{"compound": "Be1 Li1 Sb1", "space_group": "P6_3mc, hexagonal", "method": "hybrid DFT (HSE06)", "assured electron density-of-states effective mass (HSE06) [mₑ]": 2.45, "smallest HSE06 direct gap between the first and second conduction bands near the band edge (up to 5 eV) [eV]": 0.06, "limited electron density-of-states effective mass (HSE06) [mₑ]": 2.45}